First-principles data

Calculations on Cs2AgYBr6 (space group Fm-3m) with HSE06 yield a calculated band gap of 4.67 eV. Calculations on Os1 Si4 V3 (space group R3, No. 146) with r2SCAN yield a volume of 13.0 Å³/atom. With optB88-vdW, we obtain for F2 Hg1 Na1 (space group R-3m, No. 166) a volume of 16.7 Å³/atom. With r2SCAN, we obtain for Cl1 Ga1 O3 Sr2 (space group P4/nmm, No. 129) a density of 4.98 g/cm³, an energy above competing phases of -5 meV/atom and a cohesive energy of 5.06 eV/atom. Calculations on ilmenite-type zinc metagermanate (space group R-3, No. 148) with r2SCAN yield a density of 6.26 g/cm³, an energy above competing phases of 16 meV/atom and a cohesive energy of 4.53 eV/atom. Calculations on Ge1 O4 Si1 (space group I-4, No. 82) with PBE (remark: doubtful: it includes the strain energy of another functional's geometry) yield a formation energy of -2.10 eV/atom. Calculations on Ir1 Mn2 Pt1 (space group P4/mmm, No. 123) with PBE yield a net magnetic moment of 0.00 μB/atom. Calculations on niobium arsenide (space group I4_1md, No. 109) with r2SCAN yield a density of 7.92 g/cm³, an energy above competing phases of -107 meV/atom, a cohesive energy of 5.44 eV/atom and a states at Fermi level of 0.06 per eV per atom. Experiment gives it a density of 7.93 g/cm³ (tetragonal). Calculations on Al1 Ga1 N2 (space group P4/mmm, No. 123) (at the lattice parameters of ScAlN2) with r2SCAN yield a calculated smallest direct gap of 1.737 eV. With PBEsol, we obtain for Li2 N5 Ti4 (space group P-3m1, No. 164) a net magnetic moment of 0.00 μB/atom. Calculations on Cs1 Mo1 Nb1 O6 (space group Ima2, No. 46) with an independent-particle absorption spectrum (r2SCAN, shifted to HSE06's gap) yield a birefringence at 589 nm of 0.177, a refractive index at 589 nm of 2.23 and a calculated height of the onset of absorption above the band gap of 0.15 eV. With PBE, we obtain for Mo1 O6 W1 (space group P4/mmm, No. 123) a density of 5.590 g/cm³, a mean distance to the nearest neighbour of 1.909 Å, a mean distance from W to its 6 nearest neighbours of 1.912 Å and a mean distance from Mo to its 6 nearest neighbours of 1.909 Å. With r2SCAN, we obtain for Fe1 K3 O5 (space group I4/mcm, No. 140) a volume of 16.6 Å³/atom. Calculations on α-manganese arsenide with PBEsol+DMFT at 600 K with a fixed double counting, paramagnetic yield a paramagnet's gap by DMFT of 0.0 eV, a largest instantaneous local moment along one axis by DMFT of 3.44 μB and a paramagnet's largest lasting local moment along one axis by DMFT of 3.2 μB. When it is measured, the band gap is 0 eV (metallic, no gap). Calculations on Be3 Co2 Sc1 (space group P6/mmm, No. 191) with r2SCAN yield a formation energy of -0.22 eV/atom. Calculations on Al1 Hf2 K1 O6 (space group P4/mmm, No. 123) with MACE-MPA-0 (machine-learned potential) yield a lowest optical phonon at the zone centre (negative if imaginary) of -313.1 cm⁻¹. With PBEsol, we obtain for rutile GeO2 (space group P42/mnm) (+1% biaxial strain in the (001) plane) a transverse speed of sound in a polycrystal of 4.604 km/s and an elastic Debye temperature of 717.5 K. When unstrained GeO2 (rutile, P42/mnm) is measured, the transverse speed of sound is 4.902 km/s (293 K, Hill average of single-crystal elastic constants, ultrasonic pulse). When unstrained GeO2 (tetragonal, P42/mnm) is measured, the Debye temperature is 870 K. Calculations on K3GeClF6 (space group P4/mbm) (gap: G0W0) with the Bethe-Salpeter equation (on r2SCAN's bands) yield a binding energy of the lowest singlet exciton by the Bethe-Salpeter equation of 1.303 eV, a height of the first bright exciton above the lowest singlet of 130 meV, a separation of the lowest singlet from the first that isn't dark of 130 meV, a total oscillator strength of the first bright exciton of 0.87 per nm³, a best-polarised oscillator strength of the first bright exciton of 1.3 per nm³ and a height of the lowest singlet exciton above the lowest triplet of 299.7 meV. Calculations on strontium dicarbide (space group I4/mmm, No. 139) (at the lattice parameters of CaC2) with HSE06@PBE yield a calculated band gap of 2.27 eV. Calculations on niobium tetrachloride (space group C2/m, No. 12) with r2SCAN+rVV10 yield a density of 3.21 g/cm³, an energy above competing phases of -16 meV/atom and a cohesive energy of 4.02 eV/atom. Experimentally, NbCl4 (C2/m) has a density of 3.2 g/cm³ (monoclinic, 298 K). With the learned potential PET-MAD, at its own relaxed structure and not DFT's, we obtain for Ba1 Li8 Pd1 (space group R-3m, No. 166) a volume in a learned potential, at its own relaxed structure of 22.09 Å³ per atom, a formation energy in a learned potential, at its own relaxed structures of -0.060 eV per atom and an energy above rivals in a learned potential, at its own relaxed structures of 69 meV per atom. Calculations on Ru1 Ta1 Ti1 W1 (space group F-43m, No. 216) with r2SCAN yield a density of states within about 0.2 eV of the Fermi level of 0.532 states/eV per atom, a mean Fermi velocity of 4.749 10⁵ m/s, a shear modulus (Hill average) of 78.17 GPa, a Young's modulus (Hill average) of 211.8 GPa, an elastic constant C11 of 377.7 GPa and an elastic constant C12 of 176.2 GPa. Calculations on Al1 In2 N3 (space group P3m1, No. 156) with PET-OMAD-S (machine-learned potential) yield a shear modulus (Hill average) of 61.59 GPa, a Young's modulus (Hill average) of 162.3 GPa, an elastic constant C11 of 240.4 GPa, an elastic constant C12 of 101.8 GPa, an elastic constant C13 of 88.60 GPa and an elastic constant C33 of 300.6 GPa. With PET-OMat-S+D3(BJ) (machine-learned potential), we obtain for HgZn2SeTe2 (space group I-4m2) a lowest optical phonon at the zone centre (negative if imaginary) of 24.27 cm⁻¹, a mean lattice thermal conductivity at 300 K of 1.347 W/(m K), a lattice thermal conductivity across the c axis at 300 K of 1.622 W/(m K) and a mean lattice thermal conductivity at 300 K with a single isotope of each element of 1.361 W/(m K).